compound; symmetry; functional; result; experiment
NbTi3B4; Amm2; r2SCAN; "intraband plasma frequency 4.45 eV; root-mean-square Fermi velocity 4.31 ×10⁵ m/s; ρλ 11.0 ×10⁻¹⁶ Ω m²; lowest plasma frequency ωp 3.43 eV; largest principal value of ωp 5.92 eV; resistivity–mean free path product along the best axis 6.24 ×10⁻¹⁶ Ω m²"; -
Cu2Ni4Ca3; C2/m; r2SCAN; "unscreened free-electron (Drude) plasma energy 3.49 eV; smallest principal Drude plasma energy ħω_p 2.99 eV; first (lowest) plasmon energy 7.83 eV; localized surface plasmon resonance quality factor −ε1/ε2 at 633 nm 0.35; solar absorptance of an opaque sample 42 %; luminous transmittance of a 10 nm thick film 34 %"; -
CsCl-type thorium monoselenide; -; HSE06; calculated band gap Eg 0.00 eV; ThSe (Fm-3m): band gap = 0 eV (a metal, no gap)
BiAl2Sb; I-42d; HSE06; calculated band gap Eg 1.27 eV; -